With GGA-PBEsol, we obtain for PbSb2O6-type CaSb₂O₆ a wavenumber of the lowest-lying optical phonon at the Brillouin zone centre (negative if imaginary) of 133.4 1/cm, a lattice thermal conductivity at room temperature, averaged over x, y and z of 10.49 W/mK, a phonon thermal conductivity perpendicular to the c-axis at room temperature of 13.27 W/mK, a κL along the c axis at room temperature of 4.940 W/mK and an average κL at room temperature (isotopically pure) of 10.60 W/mK.
With r²SCAN+U, we obtain for K₂NpMoO₆ (I4/mmm, No. 139) a highest spin moment in any atom-centred sphere of 1.01 μ_B.
With r²SCAN with HSE06 band edges, we obtain for the point defect Oᵢ in YScO₃ (P6₃cm, No. 185) (in the growth that favours it most) a formation energy ΔEf with the Fermi level at the center of the bandgap of 1.21 eV.
With r²SCAN+rVV10, we obtain for NH₄I₃ (Pnma, No. 62) a minimum N–H interatomic distance of 1.03 angstrom, a minimum H–I interatomic distance of 2.60 angstrom and a nearest-neighbour spacing d(I–I) of 2.83 angstrom.